Computed values

Calculations on IrSnO4 (space group Cmmm) with DFT (PBE) (remark: other calculations of this phase find no net moment) yield a total spin moment of 0.52 μB/formula unit.

With r²SCAN+rVV10, we obtain for SiAs (space group P-3m1) a magnetic moment per formula unit of 0.00 μB.

Calculations on CoNi2Ag (space group R-3m) with r2SCAN meta-GGA (remark: another spin order may be lower) yield a magnetic moment of 3.27 μB/formula unit.

With r2SCAN meta-GGA, we obtain for PbInO2 (space group R-3m) a net magnetic moment of 0.00 μB per formula unit.

With r2SCAN meta-GGA, we obtain for LaAu9Zn3 (space group C2/m) a total magnetic moment of 0.00 μB per formula unit.

Calculations on GeSiC2 (space group I-42d) with r2SCAN meta-GGA yield a total magnetic moment of 0.00 μB/formula unit.

Calculations on Y3Si2O8Cl (space group Pnma) with r2SCAN meta-GGA yield a total magnetic moment per formula unit of 0.00 μB.

With rVV10, we obtain for LaIr3 (space group R-3m) a net magnetic moment of 0.00 μB per formula unit.

Calculations on TiNiP (space group Pnma) with DFT (PBEsol) yield a net magnetic moment of 0.00 μB/formula unit.

Calculations on Fe2VSe4 (space group C2/m) with r²SCAN+rVV10 yield a total spin moment of 0.00 μB per formula unit.

With r²SCAN+U, we obtain for NiPdAlF6 (space group C2/c) a net magnetic moment of 0.00 μB per formula unit.

Calculations on Li2Ni5Ga3 (space group Cmcm) with DFT (PBE) yield a total magnetic moment of 0.00 μB/formula unit.

Calculations on VBN2 (space group P-6m2) with r2SCAN meta-GGA (remark: not the ground state) yield a net moment of 1.89 μB/formula unit.

Calculations on MgAl2Po4 (space group I-4) with r²SCAN+rVV10 yield a total magnetic moment of 0.00 μB per formula unit.

Calculations on Sr2HfZrO6 (space group I4/m) with r2SCAN meta-GGA yield a magnetic moment of 0.00 μB/formula unit.

Calculations on Ba3Ni4Ga4 (space group I-43m) with DFT (PBE) yield a magnetic moment per formula unit of 0.00 μB.

With r2SCAN meta-GGA, we obtain for Ti2MoB4 (space group Pmmn) a total magnetic moment per formula unit of 0.00 μB.

Calculations on Ir4ZnB3 (space group Pmmm) with r2SCAN meta-GGA yield a magnetic moment of 0.00 μB/formula unit.

With revPBE, we obtain for Fe2CoNiB2 (space group Fmm2) (remark: another spin order may be lower) a net moment per formula unit of 4.58 μB.

With LAK, we obtain for Ba2InReO6 (space group Fm-3m) a net magnetic moment of 2.0 μB per formula unit.

Calculations on Ni4P7 (space group R3) with r2SCAN meta-GGA yield a total magnetic moment per formula unit of 0.00 μB.

With r2SCAN meta-GGA, we obtain for shandite-type Ni3Pb2Se2 (space group R-3m) a net moment per formula unit of 0.32 μB.

Calculations on In4SiP (space group P-3m1) with DFT (PBEsol) yield a total magnetic moment of 0.00 μB per formula unit.

Calculations on MoCo4Al3 (space group P4/mmm) with DFT (PBEsol) (remark: another spin order may be lower) yield a net magnetic moment of 3.05 μB per formula unit.

With r2SCAN meta-GGA, we obtain for ScAlCO (space group R-3m) a magnetic moment per formula unit of 0.00 μB.

With HSE06 hybrid DFT, we obtain for Sr2MnTeO6 (space group I4/m) (remark: not the ground state) a magnetic moment of 5.0 μB per formula unit.

Calculations on Ba2Sb2Te3 (space group R-3m) with rev-vdW-DF2 yield a net magnetic moment of 0.00 μB/formula unit.

With r2SCAN meta-GGA, we obtain for B2 uranium monoantimonide a magnetic moment per formula unit of 3.02 μB.

With r2SCAN meta-GGA, we obtain for NaNi2MnO6 (space group C2) a net moment of 0.00 μB/formula unit.

With rev-vdW-DF2, we obtain for FeCo5 (space group P4/mmm) a total magnetic moment per formula unit of 10.36 μB.

Calculations on KAgSc2V4O14 (space group Pc) with HSE06 hybrid DFT yield a net magnetic moment of 0.00 μB per formula unit.

With r²SCAN+SOC, we obtain for TaCo3 (space group Pmmn) (remark: another spin order may be lower) a total magnetic moment of 3.32 μB per formula unit.